Calculated properties

monoclinic MoO2(010)/cubic ZrO2(111) interface
functional: r2SCAN+rVV10
shortest distance across: 1.80 Å
interface dipole: 1.08 eV

monoclinic Ta2Se3(10-1)/cubic Cs2PtCl6(100) interface
functional: r2SCAN+rVV10
shortest distance across: 3.32 Å
interface dipole: 0.426 eV

cubic BP(100)/tetragonal Rb2HgO2(001) interface
functional: r2SCAN+rVV10
shortest distance across: 3.40 Å

trigonal SiO2(10-10)/rhombohedral Cr2O3(01-12) interface
functional: r2SCAN+rVV10
shortest distance across: 1.66 Å

cubic LaNi2(110)/rhombohedral KNdS2(10-14) interface
functional: r2SCAN+rVV10
shortest distance across: 2.16 Å
interface dipole: 0.160 eV

cubic TiN(100)/orthorhombic KAs(001) interface
functional: r2SCAN+rVV10
shortest distance across: 2.77 Å
interface dipole: 1.65 eV

rhombohedral BiAlO3(11-20)/rhombohedral LaAlO3(10-14) interface
functional: r2SCAN+rVV10
shortest distance across: 1.87 Å

cubic Au(111)/cubic MnSe(100) interface
functional: r2SCAN+rVV10
shortest distance across: 2.77 Å
interface dipole: 0.910 eV

cubic Ta(110)/cubic Gd2O3(110) interface
functional: r2SCAN+rVV10
shortest distance across: 1.99 Å
interface dipole: 3.36 eV

P63/mmc Hf(10-10) on P2/c ScTaO4(010)
functional: r2SCAN+rVV10
shortest distance across: 2.06 Å
interface dipole: 0.87 eV

hexagonal YSi2(10-10)/monoclinic HfSe3(001) interface
functional: r2SCAN+rVV10
shortest distance across: 2.90 Å
interface dipole: -0.61 eV

cubic Nb(110)/orthorhombic CaSc2O4(001) interface
functional: r2SCAN+rVV10
shortest distance across: 2.01 Å
interface dipole: 2.06 eV

P6222 NbSi2(0001) on P-3m1 CaO2H2(0001)
functional: r2SCAN+rVV10
shortest distance across: 2.21 Å
interface dipole: 2.81 eV

P-3m1 SrMg2Bi2(10-11) on Fddd BaAu2P4(111)
functional: r2SCAN+rVV10
shortest distance across: 2.50 Å
interface dipole: -0.338 eV

tetragonal CdSnAs2(110)/cubic Cu2O(110) interface
functional: r2SCAN+rVV10
shortest distance across: 2.31 Å

tetragonal Hf3Si2(110)/cubic GaSb(110) interface
functional: r2SCAN+rVV10
shortest distance across: 2.69 Å
interface dipole: -0.50 eV

orthorhombic Nb2B3(010)/cubic SrTiO3(110) interface
functional: r2SCAN+rVV10
shortest distance across: 1.94 Å
interface dipole: 0.01 eV

hexagonal WC(10-10)/cubic IrP3(100) interface
functional: r2SCAN+rVV10
shortest distance across: 1.75 Å
interface dipole: 0.35 eV

tetragonal CuMnAs(001)/monoclinic HfSe3(101) interface
functional: r2SCAN+rVV10
shortest distance across: 2.38 Å
interface dipole: -0.75 eV

hexagonal Pt2Si3(0001)/rhombohedral RbDyS2(0001) interface
functional: r2SCAN+rVV10
shortest distance across: 3.60 Å
interface dipole: 2.62 eV

cubic LuRh2(111)/monoclinic CaAl4O7(100) interface
functional: r2SCAN+rVV10
shortest distance across: 2.04 Å
interface dipole: 0.0884 eV

trigonal Sb2Te(0001)/orthorhombic GeS(100) interface
functional: r2SCAN+rVV10
shortest distance across: 3.32 Å
interface dipole: -0.08 eV

cubic C(111)/monoclinic HfSe3(001) interface
functional: r2SCAN+rVV10
shortest distance across: 1.99 Å

I4/mmm In(101) on P4/nmm LaSF(001)
functional: r2SCAN+rVV10
shortest distance across: 2.78 Å
interface dipole: -0.531 eV